Computed values

- tetragonal SrIrZn3 (No. 129): DFT (r2SCAN) interband ε2 (0.5 eV) 23, interband ε2 (0.75 eV) 6.6, interband ε2 (1 eV) 6.0, interband ε2 (1.25 eV) 9.2, interband ε2 (1.5 eV) 17, interband ε2 (2 eV) 19
- monoclinic sodium carbodiimide (Na2CN2) (No. 12): DFT (r2SCAN) highest mode slope 7.7 cm-1/GPa, highest mode Gruneisen parameter 0.17, least Gruneisen parameter of modes from 50 cm-1 0.01, bulk modulus 45 GPa